First-principles data

- Zr2TiGa2 in P4/mbm: DFT (r2SCAN) electrons per atom (filled shells, Ga 4p) 2.5, band centre from the Fermi level (filled shells, Ga 4p) -2.08 eV
- TlNiP3O9 in R3: r2SCAN+U electrons per atom (filled shells, P 3p) 1.1, band centre from the valence band top (filled shells, P 3p) -5.94 eV, electrons per atom (filled shells, O 2p) 5.0, band centre from the valence band top (filled shells, O 2p) -3.29 eV
- C15H15ClO6 in P21: r2SCAN+rVV10 electrons per atom (filled shells, C 2p) 2.6, band centre from the valence band top (filled shells, C 2p) -4.84 eV, electrons per atom (filled shells, H 1s) 0.7, band centre from the valence band top (filled shells, H 1s) -4.96 eV, electrons per atom (filled shells, O 2p) 4.4, band centre from the valence band top (filled shells, O 2p) -3.81 eV
- ordered Mg0.8Zn0.2Pt in P4/mmm: DFT (r2SCAN) electrons per atom (filled shells, Pt 5d) 9.4, band centre from the Fermi level (filled shells, Pt 5d) -3.29 eV, electrons per atom (filled shells, Zn 3d) 10, band centre from the Fermi level (filled shells, Zn 3d) -7.37 eV
- La2YSnN in P4/mmm: r2SCAN+rVV10 electrons per atom (filled shells, Sn 5s) 1.3, band centre from the Fermi level (filled shells, Sn 5s) -7.47 eV, electrons per atom (filled shells, Sn 5p) 2.9, band centre from the Fermi level (filled shells, Sn 5p) -2.22 eV, electrons per atom (filled shells, N 2p) 3.9, band centre from the Fermi level (filled shells, N 2p) -3.49 eV
- VAu4 in I4/m: DFT (r2SCAN) electrons per atom (filled shells, V 3d) 3.8, band centre from the Fermi level (filled shells, V 3d) -1.50 eV, electrons per atom (filled shells, Au 5d) 9.7, band centre from the Fermi level (filled shells, Au 5d) -4.73 eV
- Ba4Sn3O10 in I4/mmm: DFT (r2SCAN) electrons per atom (filled shells, Ba 5p) 5.9, band centre from the valence band top (filled shells, Ba 5p) -10.35 eV, electrons per atom (filled shells, Sn 5s) 0.6, band centre from the valence band top (filled shells, Sn 5s) -6.45 eV, electrons per atom (filled shells, Sn 5p) 0.9, band centre from the valence band top (filled shells, Sn 5p) -3.70 eV
- CaNi9Si3 in C2/m: DFT (r2SCAN) electrons per atom (filled shells, Ni 3d) 8.9, band centre from the Fermi level (filled shells, Ni 3d) -2.02 eV, electrons per atom (filled shells, Si 3p) 3.2, band centre from the Fermi level (filled shells, Si 3p) -4.95 eV
- Y4Ni2Ga5 in P2/m: DFT (r2SCAN) electrons per atom (filled shells, Ga 4p) 2.2, band centre from the Fermi level (filled shells, Ga 4p) -2.43 eV
- Rb2LiPO4 in Cmc21: DFT (r2SCAN) electrons per atom (filled shells, Rb 4p) 6.0, band centre from the valence band top (filled shells, Rb 4p) -9.18 eV, electrons per atom (filled shells, P 3p) 1.1, band centre from the valence band top (filled shells, P 3p) -4.43 eV, electrons per atom (filled shells, O 2p) 5.2, band centre from the valence band top (filled shells, O 2p) -2.11 eV
- TeSO4 in Ima2: DFT (r2SCAN) electrons per atom (filled shells, O 2p) 4.8, band centre from the valence band top (filled shells, O 2p) -3.67 eV
- La5Si2P2 in Cmce: r2SCAN+rVV10 electrons per atom (filled shells, La 5d) 2.1, electrons per atom (filled shells, La 4f) 0.2, band centre from the Fermi level (filled shells, La 4f) -1.78 eV, electrons per atom (filled shells, Si 3p) 2.9, band centre from the Fermi level (filled shells, Si 3p) -2.03 eV, electrons per atom (filled shells, P 3p) 3.8
- CePt2Sn2 in P4/nmm: DFT (r2SCAN) electrons per atom (filled shells, Sn 5s) 1.4, band centre from the Fermi level (filled shells, Sn 5s) -8.05 eV, electrons per atom (filled shells, Sn 5p) 2.7, band centre from the Fermi level (filled shells, Sn 5p) -3.50 eV
- HfZrCuGe4 in Cmcm: DFT (r2SCAN) electrons per atom (filled shells, Hf 5d) 3.2, band centre from the Fermi level (filled shells, Hf 5d) -2.99 eV, electrons per atom (filled shells, Zr 4d) 3.2, band centre from the Fermi level (filled shells, Zr 4d) -2.31 eV, electrons per atom (filled shells, Cu 3d) 9.7, band centre from the Fermi level (filled shells, Cu 3d) -3.35 eV
- ScRu6As4 in P-6m2: DFT (r2SCAN) electrons per atom (filled shells, Sc 3d) 1.8, band centre from the Fermi level (filled shells, Sc 3d) -2.35 eV, electrons per atom (filled shells, Ru 4d) 7.3, band centre from the Fermi level (filled shells, Ru 4d) -2.50 eV, electrons per atom (filled shells, As 4s) 1.5, band centre from the Fermi level (filled shells, As 4s) -12.39 eV
- IrCu3 in P4/nmm: DFT (r2SCAN) electrons per atom (filled shells, Ir 5d) 7.9, band centre from the Fermi level (filled shells, Ir 5d) -3.86 eV, electrons per atom (filled shells, Cu 3d) 9.8, band centre from the Fermi level (filled shells, Cu 3d) -2.93 eV
- CuAuF6 in P21/c: r2SCAN+U electrons per atom (filled shells, Cu 3d) 9.0, band centre from the valence band top (filled shells, Cu 3d) -3.19 eV, electrons per atom (filled shells, Au 5d) 8.3, band centre from the valence band top (filled shells, Au 5d) -4.52 eV, electrons per atom (filled shells, F 2p) 5.6, band centre from the valence band top (filled shells, F 2p) -3.30 eV
- Y3Ag4Ge2Si2 in Immm: DFT (r2SCAN) electrons per atom (filled shells, Y 4d) 2.1, band centre from the Fermi level (filled shells, Y 4d) -2.59 eV, electrons per atom (filled shells, Ag 4d) 9.7, band centre from the Fermi level (filled shells, Ag 4d) -5.59 eV, electrons per atom (filled shells, Ge 4s) 1.4, band centre from the Fermi level (filled shells, Ge 4s) -8.94 eV
- La2PdPtZn4 in Amm2: DFT (r2SCAN) electrons per atom (filled shells, La 5d) 2.7, band centre from the Fermi level (filled shells, La 5d) -2.55 eV, electrons per atom (filled shells, La 4f) 0.2, band centre from the Fermi level (filled shells, La 4f) -1.86 eV, electrons per atom (filled shells, Pd 4d) 9.4, band centre from the Fermi level (filled shells, Pd 4d) -3.45 eV
- C28H20N4O10 in P-1: r2SCAN+rVV10 electrons per atom (filled shells, C 2p) 2.6, band centre from the valence band top (filled shells, C 2p) -5.45 eV, electrons per atom (filled shells, H 1s) 0.6, band centre from the valence band top (filled shells, H 1s) -5.95 eV, electrons per atom (filled shells, O 2p) 4.3, band centre from the valence band top (filled shells, O 2p) -4.31 eV
- SrGa2Ge2 in Pnma: DFT (r2SCAN) electrons per atom (filled shells, Ga 4s) 1.1, band centre from the Fermi level (filled shells, Ga 4s) -7.24 eV, electrons per atom (filled shells, Ga 4p) 2.2, band centre from the Fermi level (filled shells, Ga 4p) -4.22 eV, electrons per atom (filled shells, Ge 4s) 1.3, band centre from the Fermi level (filled shells, Ge 4s) -8.99 eV
- Ca2NiPd3As4 in P-4m2: DFT (r2SCAN) electrons per atom (filled shells, Ni 3d) 8.9, band centre from the Fermi level (filled shells, Ni 3d) -1.63 eV, electrons per atom (filled shells, Pd 4d) 9.3, band centre from the Fermi level (filled shells, Pd 4d) -3.67 eV, electrons per atom (filled shells, As 4s) 1.7, band centre from the Fermi level (filled shells, As 4s) -11.42 eV
- Ca3GdTi4O12 in Pm: r2SCAN+U electrons per atom (filled shells, O 2p) 5.0, band centre from the Fermi level (filled shells, O 2p) -5.38 eV
- C3H7CoNO7 in P212121: r2SCAN+U+rVV10 electrons per atom (filled shells, N 2p) 3.6, band centre from the valence band top (filled shells, N 2p) -8.28 eV, electrons per atom (filled shells, H 1s) 0.6, band centre from the valence band top (filled shells, H 1s) -6.86 eV, electrons per atom (filled shells, Co 3d) 7.2, band centre from the valence band top (filled shells, Co 3d) -2.03 eV
- YZrFe4Si4 in P4/mmm: DFT (r2SCAN) electrons per atom (filled shells, Y 4d) 2.4, band centre from the Fermi level (filled shells, Y 4d) -2.98 eV, electrons per atom (filled shells, Zr 4d) 3.2, band centre from the Fermi level (filled shells, Zr 4d) -2.69 eV, electrons per atom (filled shells, Fe 3d) 6.8, band centre from the Fermi level (filled shells, Fe 3d) -2.96 eV
- AgIr(SO4)2 in C2/m: DFT (r2SCAN) electrons per atom (filled shells, Ag 4d) 9.9, band centre from the valence band top (filled shells, Ag 4d) -1.53 eV, electrons per atom (filled shells, Ir 5d) 7.1, band centre from the valence band top (filled shells, Ir 5d) -2.23 eV, electrons per atom (filled shells, S 3p) 1.2, band centre from the valence band top (filled shells, S 3p) -8.21 eV
- Ba2In2Sn in C2/m: DFT (r2SCAN) electrons per atom (filled shells, Sn 5s) 1.4, band centre from the Fermi level (filled shells, Sn 5s) -7.41 eV, electrons per atom (filled shells, Sn 5p) 3.3, band centre from the Fermi level (filled shells, Sn 5p) -2.09 eV
- AlBC in P-6m2: DFT (r2SCAN) electrons per atom (filled shells, Al 3p) 1.8, electrons per atom (filled shells, B 2p) 2.2, electrons per atom (filled shells, C 2p) 3.5, band centre from the Fermi level (filled shells, C 2p) -4.48 eV
- KCdSbCl6 in P312: r2SCAN+rVV10 electrons per atom (filled shells, Sb 5p) 1.9, electrons per atom (filled shells, Cl 3p) 5.6, band centre from the valence band top (filled shells, Cl 3p) -2.24 eV
- MnPd3Ge2 in Pnma: DFT (r2SCAN) electrons per atom (filled shells, Ge 4p) 2.9, band centre from the Fermi level (filled shells, Ge 4p) -4.23 eV
- PrNi2In in Pmma: DFT (r2SCAN) electrons per atom (filled shells, In 5p) 2.2, band centre from the Fermi level (filled shells, In 5p) -2.45 eV
- BaAu4In6 in P-6m2: DFT (r2SCAN) electrons per atom (filled shells, Ba 5p) 5.9, band centre from the Fermi level (filled shells, Ba 5p) -14.10 eV, electrons per atom (filled shells, Au 5d) 9.6, band centre from the Fermi level (filled shells, Au 5d) -5.02 eV, electrons per atom (filled shells, In 5s) 1.3, band centre from the Fermi level (filled shells, In 5s) -5.41 eV